Formula & Space group & Theory & Result \\
\hline
Sn3O4 & P21/c & HSE & total magnetic moment per atom 0.0 μB/atom \\
Cs$_{2}$Se (cesium selenide) & P4/mmm, tetragonal & rev-vdW-DF2 & volume 49 A^3/atom \\